DFT results

Q: What does r²SCAN shifted to the HSE06 gap give for Sn3O4 [Pbam]?
A: The na(589 nm) is 2.23, the refractive index at 589 nm for light polarized along b is 2.41 and the refractive index nc at 589 nm is 2.78.

Task: estimate the r²SCAN+rVV10 shifted to the HSE06 gap result for thallium copper cadmium chloride (Tl2CuCdCl6) [I4/m, no. 87].
Answer: n(E ⊥ c) at 589 nm 2.37 and refractive index nc at 589 nm 2.15

Q: What does r²SCAN+rVV10 shifted to the HSE06 gap give for potassium magnesium indium bromide (KMgInBr6) [P-31c, no. 163]?
A: The n(E ⊥ c) at 589 nm is 1.86 and the refractive index nc at 589 nm is 1.83.

Q: What does r²SCAN shifted to the HSE06 gap give for calcium silver hafnium fluoride (CaAg2HfF8) [Pmmm, no. 47]?
A: The na(589 nm) is 1.60, the refractive index at 589 nm for light polarized along b is 1.61 and the refractive index nc at 589 nm is 1.60.

Q: What does r²SCAN shifted to the HSE06 gap with spin–orbit coupling give for LaGaPo2 [R-3m]?
A: The n(E ⊥ c) at 589 nm is 4.88 and the refractive index nc at 589 nm is 4.95.

Task: estimate the r²SCAN shifted to the HSE06 gap result for Ca4AsNSe [I4mm, no. 107].
Answer: n(E ⊥ c) at 589 nm 2.87 and refractive index nc at 589 nm 2.65

Task: estimate the r²SCAN+rVV10 shifted to the HSE06 gap result for Cs2Na2P2Se6 [C2/m].
Answer: refractive index (589 nm, nearly ⊥ ab plane) 2.08, principal refractive index at 589 nm (4° from a) 2.23 and refractive index at 589 nm for light polarized along b 2.29

Task: estimate the r²SCAN+rVV10 shifted to the HSE06 gap result for silver mercury indium telluride (Ag3Hg2In3Te8) [P-4, no. 81].
Answer: n(E ⊥ c) at 589 nm 3.63 and refractive index nc at 589 nm 3.68

Q: What does r²SCAN shifted to the HSE06 gap give for BiNpO4(OH)2 [P-1]?
A: The index of refraction at 54° to the b-axis for a wavelength of 589 nm is 2.08, the principal refractive index at 589 nm (29° from a) is 2.41 and the n (λ = 589 nm, E at 40° to c) is 2.54.

Q: What does r²SCAN+U shifted to the HSE06 gap give for vanadium(IV) carbonate [I-42d, no. 122]?
A: The n(E ⊥ c) at 589 nm is 1.99 and the refractive index nc at 589 nm is 2.19.

Q: What does r²SCAN+rVV10 shifted to the HSE06 gap give for C18H12Br2S4 [P21/c]?
A: The refractive index (589 nm, nearly ⊥ ab plane) is 2.03, the refractive index at 589 nm for light polarized along b is 2.70 and the principal refractive index at 589 nm (10° from a) is 2.84.

Q: What does r²SCAN+rVV10 shifted to the HSE06 gap give for C24H26Cl2CoN4O16 [P-1, no. 2]?
A: The n (λ = 589 nm, E at 43° to c) is 1.71, the principal refractive index at 589 nm (35° from a) is 1.87 and the index of refraction at 33° to the b-axis for a wavelength of 589 nm is 1.99.

Q: What does r²SCAN shifted to the HSE06 gap give for TiEuO3Cl [C2/m, no. 12]?
A: The n (λ = 589 nm, E at 47° to c) is 2.02, the principal refractive index at 589 nm (30° from a) is 2.09 and the refractive index at 589 nm for light polarized along b is 2.14.

Task: estimate the r²SCAN+rVV10 shifted to the HSE06 gap result for rubidium strontium thorium selenide (Rb2SrThSe4) [P2/m, no. 10].
Answer: n (λ = 589 nm, E at 38° to c) 2.22, refractive index at 589 nm for light polarized along b 2.35 and principal refractive index at 589 nm (20° from a) 2.36

Task: estimate the r²SCAN+rVV10 shifted to the HSE06 gap result for potassium barium niobium selenide (KBaNbSe4) [P2_1/m, no. 11].
Answer: refractive index (589 nm, nearly ⊥ ab plane) 2.53, principal refractive index at 589 nm (5° from a) 2.64 and refractive index at 589 nm for light polarized along b 2.66

Task: estimate the r²SCAN+rVV10 shifted to the HSE06 gap result for lead indium bromide (PbIn2Br4) [C2/m, no. 12].
Answer: n (λ = 589 nm, E at 19° to c) 2.52, refractive index at 589 nm for light polarized along b 2.74 and principal refractive index at 589 nm (49° from a) 2.92

Q: What does r²SCAN+rVV10 shifted to the HSE06 gap give for UBr3F [C2/m, no. 12]?
A: The n (λ = 589 nm, E at 28° to c) is 1.90, the principal refractive index at 589 nm (14° from a) is 1.96 and the refractive index at 589 nm for light polarized along b is 2.03.

Task: estimate the r²SCAN shifted to the HSE06 gap result for sodium neptunium oxide (Na2NpO3) [C2/m, no. 12].
Answer: RI (λ = 589 nm, ⊥ ab plane) 1.78, index of refraction at 22° to the b-axis for a wavelength of 589 nm 1.93 and principal refractive index at 589 nm (22° from a) 1.96

Task: estimate the r²SCAN+rVV10 shifted to the HSE06 gap result for CdTlSF [R-3m, no. 166].
Answer: n(E ⊥ c) at 589 nm 2.35 and refractive index nc at 589 nm 2.31

Q: What does r²SCAN shifted to the HSE06 gap give for potassium lead fluoride (K4PbF6) [R-3c, no. 167]?
A: The n(E ⊥ c) at 589 nm is 1.53 and the refractive index nc at 589 nm is 1.54.

Task: estimate the r²SCAN shifted to the HSE06 gap result for strontium yttrium aluminum sulfide (Sr2YAlS5) [Cmc2_1, no. 36].
Answer: na(589 nm) 2.32, refractive index at 589 nm for light polarized along b 2.28 and refractive index nc at 589 nm 2.29

Task: estimate the r²SCAN+U shifted to the HSE06 gap result for VBaSi2O7 [Cmcm, no. 63].
Answer: na(589 nm) 1.71, refractive index at 589 nm for light polarized along b 1.82 and refractive index nc at 589 nm 1.70
Experimentally, VBaSi2O7 (suzukiite) has a refractive index of 1.739 (at 589 nm, single value).

Q: What does r²SCAN shifted to the HSE06 gap give for chopinite Mg3(PO4)2 [P21/c]?
A: The refractive index (589 nm, nearly ⊥ ab plane) is 1.60, the refractive index at 589 nm for light polarized along b is 1.63 and the principal refractive index at 589 nm (7° from a) is 1.63.
In experiments on it, the refractive index is 1.544 (farringtonite, at 589 nm, middle principal value).

Task: estimate the r²SCAN shifted to the HSE06 gap result for strontium bismuth rhodium oxide (Sr2BiRhO6) [C2/m, no. 12].
Answer: refractive index at 589 nm for light polarized along b 2.69, n (λ = 589 nm, E at 10° to c) 3.12 and principal refractive index at 589 nm (46° from a) 3.62